DFT results

formula  space group  theory  remark  result
Fe7N2Ni  P4/mmm, tetragonal  SevenNet-l3i5 (machine-learned potential)  -  cell volume V (10 atoms) 102.4 Å³
C3Cl6  P-1, triclinic  PET-OMAD-S+D3(BJ) (machine-learned potential)  -  cell volume V (Z = 2) 376.4 Å³; volume per atom 20.91 Å³
Ge6SiSn  I-4, tetragonal  GFN1-xTB (tight binding)  -  cell volume V (16 atoms) 395.8 Å³
Cu5Sn  P2/m, monoclinic  DFT (r2SCAN)  -  cell volume V 78.87 Å³; number of formula units Z 1
Fe4MgTi  F-43m, cubic  DFT (LDA)  -  cell volume V 285.1 Å³; number of formula units Z 4; volume per atom 11.88 Å³
Al2As2Ga2PSb  P2, monoclinic  TPSSh  -  cell volume V 190.6 Å³; number of formula units Z 1; volume per atom 23.82 Å³
LaP3Sr3  C2, monoclinic  DFT (r2SCAN)  -  cell volume V (Z = 4) 784.8 Å³
BiCoZr3  P2_1/m, monoclinic  DFT-PBEsol  -  cell volume V (10 atoms) 206.0 Å³; volume per atom 20.60 Å³
Al4LaNi2Y  Amm2, orthorhombic  DFT (r2SCAN)  -  cell volume V (Z = 2) 301.9 Å³
Cd4O14SbTa3  R-3m, rhombohedral  DFT (r2SCAN)  -  cell volume V (hexagonal axes, Z = 3) 837.5 Å³
Na2InSb  Fm-3m  r²SCAN+rVV10  -  cell volume V (16 atoms) 414.4 Å³
Co2Cu2NiPt  P4/mmm, tetragonal  hybrid DFT (HSE06)  doubtful  cell volume V 77.66 Å³; number of formula units Z 1; volume per atom 12.94 Å³
Ba2O4PbSr  Cmmm, orthorhombic  hybrid DFT (HSE06)  -  cell volume V (16 atoms) 309.1 Å³; volume per atom 19.32 Å³
Mo2AsP  Imm2  HISS  -  cell volume V 118.3 Å³; number of formula units Z 2
WAlC2  P3m1  DFT (r2SCAN)  -  cell volume V (4 atoms) 50.41 Å³
B16Nb15Os  Cmm2, orthorhombic  DFT (r2SCAN)  -  cell volume V (Z = 2) 722.6 Å³